DFT results

Task: estimate the r²SCAN+rVV10 result for the (100) surface of C4H5CdN2O4P (space group P21/c) (ending in H (out of CHN) over CN (out of CHN) and C2H2, from the bulk band edges).
Answer: surface electron affinity 3.16 eV

Q: What does r2SCAN give for the (100) facet of foordite Nb2O6Sn (terminated by a half-occupied layer of Sn, with O beneath, from the bulk band edges)?
A: The surface electron affinity is 3.32 eV.

Task: estimate the HISS result for a sheet of ScBi2SbTe6 (space group Pm) (2 layers) (remark: doubtful).
Answer: surface electron affinity 4.76 eV

Q: What does HSE06 give for the (111) surface of SiO2 (space group I-43m) (ending in half a plane of O over O, from the bulk band edges)?
A: The surface electron affinity is 2.79 eV.
Experiment gives SiO2 (amorphous) a surface electron affinity of 0.9 eV (298 K).

Q: What does HSE06 give for the (01-11) facet of MnO9Sn2Sr3 (space group P-3m1, No. 164) (MnSn2O6-terminated, with Sr3O3 beneath, from the bulk band edges)?
A: The surface electron affinity is 3.93 eV.

Task: estimate the r²SCAN+rVV10 result for the (110) facet of Cd2MgTe4Zn (space group I-4, No. 82) (Te-terminated, with MgCd beneath, from the bulk band edges).
Answer: surface electron affinity 3.85 eV

Task: estimate the r2SCAN result for the (21-34) facet of CaO2Sr (space group R-3m, No. 166) (CaO2Sr-terminated, with CaO2Sr beneath, from the bulk band edges).
Answer: surface electron affinity 0.21 eV

Q: What does LDA give for an isolated sheet of Hf4Se10Zr (in-plane strain: +3%, biaxial)?
A: The electron affinity is 5.20 eV.

Task: estimate the r2SCAN result for the (11-20) facet of MgSe3TeZn3 (space group R3m, No. 160) (4.1 Å thin film).
Answer: surface electron affinity 3.00 eV

Task: estimate the HSE06 result for the (110) facet of Ba3GaSb3 (space group Pnma, No. 62) (Ba-terminated, with Sb, Ba (out of BaSb), Sb (out of BaSb), Ga, Ba, Sb, Ba, Sb, Ba, Sb and Ga beneath, from the bulk band edges).
Answer: surface electron affinity 2.51 eV

Task: estimate the HSE06 result for the (001) facet of C2H8Cl2CuN4 (space group C2/c, No. 15) (NCl-terminated, with Cu beneath, from the bulk band edges).
Answer: surface electron affinity 4.16 eV

Q: What does HSE06 give for the (10-11) facet of layered hexagonal MgMoN2 (Mg-terminated, with Mo beneath, from the bulk band edges)?
A: The surface electron affinity is 2.09 eV.

Task: estimate the HSE06 result for the (010) facet of O2Sb (space group Pnna, No. 52) (terminated by a half-occupied layer of Sb, with O beneath, from the bulk band edges).
Answer: surface electron affinity 2.70 eV

Q: What does HSE06 give for the (100) facet of Na2Cu(SO4)2·2H2O (space group P21/c, No. 14) (terminated by a half-occupied layer of CuO2, with H beneath, from the bulk band edges)?
A: The surface electron affinity is 3.84 eV.

Task: estimate the r2SCAN result for the (100) facet of cubic RuSe2 (Se-terminated, with Ru beneath, from the bulk band edges).
Answer: surface electron affinity 4.85 eV

Q: What does HISS give for the (110) facet of AuBa2Sb (space group Fm-3m, No. 225) (11.5 Å thin film)?
A: The surface electron affinity is 2.43 eV.

Q: What does HSE06 give for the (010) facet of Ba2N8Si5 (space group Pmn21, No. 31) (Si-terminated, with 2 N beneath, from the bulk band edges)?
A: The surface electron affinity is 0.28 eV.

Q: What does r2SCAN give for the (110) facet of ferroelectric orthorhombic HfO2 (terminated by 2 O, with O beneath, from the bulk band edges)?
A: The surface electron affinity is 1.38 eV.
Experiment gives HfO2 (phase not stated) a surface electron affinity of 2.5 eV.

Task: estimate the HSE06 result for the (21-30) facet of Cl6OSr4 (space group P63mc, No. 186) (Cl-terminated, with Cl (out of SrOCl), Cl, a half-occupied layer of Sr, Sr, 2 Cl, a half-occupied layer of Sr, SrO (out of SrOCl) and Cl beneath, from the bulk band edges).
Answer: surface electron affinity 1.18 eV

Q: What does HISS give for the (100) facet of Ca2MgSe3 (space group Immm, No. 71) (6.1 Å thin film)?
A: The surface electron affinity is 3.30 eV.

Q: What does r2SCAN give for the (10-11) facet of HKNO2P (space group R-3, No. 148) (terminated by O (out of O2N), with H, PNH, ON (out of O2N) and O beneath, from the bulk band edges)?
A: The surface electron affinity is 1.75 eV.

Q: What does r²SCAN+D3(BJ) give for the (100) facet of As2GaIn4Sb3 (space group I-4m2, No. 119) (6.7 Å thin film)?
A: The surface electron affinity is 4.46 eV.

Task: estimate the r²SCAN+rVV10 result for the (-131) surface of Pb(AsF6)F (space group P-1) (ending in half a plane of F over half a plane of As2F10, 2 F, Pb, Pb, half a plane of F and As2F10, from the bulk band edges).
Answer: surface electron affinity 4.40 eV

Q: What does r2SCAN give for the (110) facet of BeH2 (space group I-42d, No. 122) (11.1 Å thin film)?
A: The surface electron affinity is 3.33 eV.

Q: What does r²SCAN+rVV10 give for the (001) facet of GeTe2 (space group I-42d, No. 122) (Ge-terminated, with 2 Te beneath, from the bulk band edges)?
A: The surface electron affinity is 4.87 eV.

Task: estimate the r2SCAN result for the (110) facet of Ca2CuO3 (space group Immm, No. 71) (Ca2CuO2-terminated, with O beneath, from the bulk band edges).
Answer: surface electron affinity 2.35 eV

Task: estimate the HSE06 result for the (11-20) surface of MgAl10O16 (space group R3m) (ending in half a plane of Al4O8 over MgAl6O8, from the bulk band edges).
Answer: surface electron affinity 1.20 eV

Task: estimate the SOGGA result for the (100) facet of H4PdRb2 (space group I4/mmm, No. 139) (9.0 Å thin film).
Answer: surface electron affinity 1.97 eV

Task: estimate the r²SCAN+U result for the (100) facet of LaO8P2V (space group C2, No. 5) (O-terminated, with O beneath, from the bulk band edges).
Answer: surface electron affinity 5.68 eV

Task: estimate the r2SCAN result for the (100) facet of Na4P4O8N4H4·2H2O (space group C2/c, No. 15) (terminated by a half-occupied layer of Na2H2, with O beneath, from the bulk band edges).
Answer: surface electron affinity 0.58 eV

Q: What does r2SCAN give for the (010) facet of La2O5Zn2 (space group Pnma, No. 62) (terminated by a half-occupied layer of O, with La beneath, from the bulk band edges)?
A: The surface electron affinity is 2.09 eV.

Q: What does r²SCAN+rVV10 give for the (100) facet of C9H7AgBF4N7 (space group P21/m, No. 11) (terminated by 2 H, with 2 H, 2 C (out of C4N2), 2 C, 2 C, 3 N, 2 H, C2N2 (out of C4N2), F and F beneath, from the bulk band edges)?
A: The surface electron affinity is 2.68 eV.